{"formula": "orthorhombic HfZrSi2", "sg": "Amm2, #38", "xc": "DFT (r2SCAN)", "magnetic moment [μB/formula unit]": 0.00}
{"formula": "Ta2Al3C4", "sg": "P63/mmc", "xc": "DFT (r2SCAN)", "net magnetic moment [μB/formula unit]": 0.00}
{"formula": "tetragonal YAu8In", "sg": "P4/m, #83", "xc": "DFT (PBE)", "net moment [μB/formula unit]": 0.00}
{"formula": "rhombohedral Ag3SBr", "sg": "R32, #155", "xc": "DFT (r2SCAN)", "total spin moment [μB per formula unit]": 0.00}
{"formula": "triclinic BiSb2S5", "sg": "P-1, #2", "xc": "r2SCAN+rVV10", "net moment m per formula unit [Bohr magnetons]": 0.00}
{"formula": "rhombohedral ZnAl2C2", "sg": "R-3m, #166", "xc": "DFT (r2SCAN)", "magnetic moment [μB per formula unit]": 0.00}
{"formula": "C6H6Cl6FeO9Ru2", "sg": "P-1", "xc": "hybrid DFT (HSE06)", "magnetic moment per formula unit [μB]": 4.00}
{"formula": "trigonal MoCoNi", "sg": "P3m1, #156", "xc": "DFT (PBEsol)", "remark": "doubtful; another spin order may be lower", "net moment per formula unit [μB]": 0.99}
{"formula": "monoclinic La2LuScO6", "sg": "C2/m, #12", "xc": "DFT (r2SCAN)", "net magnetic moment [μB/formula unit]": 0.00}
{"formula": "rhombohedral Ca5Mn2O7", "sg": "R-3m, #166", "xc": "r2SCAN+U", "total magnetic moment [μB per formula unit]": 0.00}
{"formula": "cubic Ni4BeSi7", "sg": "P-43m, #215", "xc": "DFT (r2SCAN)", "net magnetic moment [μB per formula unit]": 0.00}
{"formula": "monoclinic MnNiV2O7", "sg": "C2, #5", "xc": "DFT (PBEsol)", "remark": "not the ground state", "net magnetic moment [μB per formula unit]": 6.98}
{"formula": "monoclinic NaGe3SbTe5", "sg": "Cm, #8", "xc": "r2SCAN+rVV10", "net magnetic moment [μB/formula unit]": 0.00}
{"formula": "monoclinic Mg3Ga2Se6", "sg": "C2, #5", "xc": "DFT (r2SCAN)", "magnetic moment [μB per formula unit]": 0.00}
{"formula": "tetragonal Ba2TiVO6", "sg": "P4/mmm, #123", "xc": "DFT-LDA", "remark": "other calculations of this phase find no net moment", "magnetic moment [μB per formula unit]": 0.62}
{"formula": "tetragonal In11Se16", "sg": "P-4m2, #115", "xc": "DFT (r2SCAN)", "magnetic moment per formula unit [μB]": 0.00}